Simulation summary

Al4Ga2N3As3 [Cm], +1.6% uniaxial strain parallel to [100] / DFT-LDA / density of states within about 0.4 eV of the Fermi level 0.104 states/eV per atom / energy relative to the unstrained cell 1.330 meV/atom / uniaxial stress, positive in tension 1.512 GPa
TaS4 [C2/c] / rVV10 (remark: doubtful: the average over energy may be far from the value at the Fermi level itself, and can even change the other way) / density of states within about 0.4 eV of the Fermi level 0.117 states/eV per atom
Pt3NiW [Cm] / GGA-PBEsol / density of states within about 0.4 eV of the Fermi level 0.905 states/eV per atom / shear modulus (Hill average) 118.6 GPa / Young's modulus (Hill average) 313.9 GPa / highest zone-centre vibration of the computed cell 209.1 cm⁻¹ / energy of mixing from WNi4 and WPt4 in the I4/m structure -25.33 meV/atom / Poisson's ratio (Hill average) 0.323
YScAsTe [Cm] / r2SCAN meta-GGA / density of states within about 0.4 eV of the Fermi level 0.431 states/eV per atom / energy of mixing from Sc2AsTe and Y2AsTe in the R-3m structure 16.01 meV/atom
TaTi3C3 [Cmcm], (010) biaxial strain, ε = +0.8% / mBEEF / density of states within about 0.4 eV of the Fermi level 0.357 states/eV per atom
AlGa2Ba2Si [P-4m2] / r2SCAN+D3(BJ) / density of states within about 0.4 eV of the Fermi level 0.351 states/eV per atom
Zr3As4 [I-43d] / mTASK / density of states within about 0.4 eV of the Fermi level 0.152 states/eV per atom
AlPtRuMo5 [Pmm2] / GGA-PBEsol / density of states within about 0.4 eV of the Fermi level 0.616 states/eV per atom